compound & symmetry & functional & monolayer ionization energy [eV] & electron affinity (EA) of a single layer [eV] & layer height h from lowest to highest nucleus [Å] & center-to-center distance between adjacent layers in the bulk [Å] & closest atomic contact between neighboring layers [Å] \\
\hline
SnTeS$_4$ & P2/m, monoclinic & r2SCAN+rVV10 & 6.12 & 5.11 & 3.05 & 5.96 & 3.61 \\